Calculated properties

Within r2SCAN with HSE06 band edges, the ScRu–3C-SiC (110) interface (remark: this method failed its lab check) is found to have an electron barrier height of 0.61 eV and a hole barrier height of 1.61 eV.
Within r2SCAN+rVV10 with HSE06 band edges, a Rh (111) coating on Sr-terminated SrZrO3 (101) is found to have an electron barrier height of 2.26 eV.
Within r2SCAN with HSE06 band edges, TiN on GaP(001) (remark: this method failed a lab check: a barrier's change between two contacts on one III–V crystal; this method failed a lab check: a barrier's change between two nitrides or other such compounds on Si or Ge) is found to have an electron barrier height of 1.14 eV and a hole barrier height of 1.09 eV.
Within r2SCAN+rVV10 with HSE06 band edges, the Ti2CCl2–1L-WSSe (Se side down) interface (remark: this method failed a lab check: a barrier's change between two contacts, against spectra) is found to have an electron barrier height of 1.44 eV and a hole barrier height of 0.493 eV.
Within r2SCAN+rVV10 with HSE06 band edges, a Sc2C (0001)/InP (110) stack (remark: this method failed a lab check: a barrier's change between two metals on one substrate) is found to have an electron barrier height of 0.29 eV and a hole barrier height of 1.09 eV.
the MgAu–α-Ga2O3 (0001) interface was studied in r2SCAN with HSE06 band edges (remark: this method failed its lab check), where its electron barrier height equals 0.22 eV and its hole barrier height equals 4.40 eV.
Nb3In on Si(111) was studied in r2SCAN with HSE06 band edges (remark: this method failed its lab check), where its electron barrier height equals 0.39 eV and its hole barrier height equals 0.73 eV.
an Au (111)/CeO2 (111) stack was studied in r2SCAN+rVV10 with HSE06 band edges (remark: this method failed a lab check: a barrier's change between two metals on one substrate), where its electron barrier height equals 0.810 eV and its hole barrier height equals 2.67 eV.